First-principles data

Task: estimate the DFT-r2SCAN result for Ni3Bi in I4/mmm.
Answer: density of states within about 0.2 eV of the Fermi level 0.834 states/eV per atom, mean Fermi velocity 3.551 10⁵ m/s, shear modulus (Hill average) 35.75 GPa, Young's modulus (Hill average) 99.68 GPa, elastic constant C11 207.8 GPa and elastic constant C12 128.0 GPa

Task: estimate the DFT-r2SCAN result for Cu2Au6Zn in P42/mnm, #136.
Answer: states at the Fermi level 0.32 per eV per atom

Q: What does DFT-r2SCAN give for BaGaPaO5 in C2/c, #15?
A: The electrons per atom (filled shells, Ba 5p) is 5.9, the band centre from the valence band top (filled shells, Ba 5p) is -10.24 eV, the electrons per atom (filled shells, Ga 4s) is 0.5, the band centre from the valence band top (filled shells, Ga 4s) is -5.23 eV, the electrons per atom (filled shells, Ga 4p) is 0.8 and the band centre from the valence band top (filled shells, Ga 4p) is -2.75 eV.

Task: estimate the DFT-PBEsol result for Cd5BeS4Se2 in Pmm2, #25.
Answer: lowest optical phonon at the zone centre (negative if imaginary) 33.91 cm⁻¹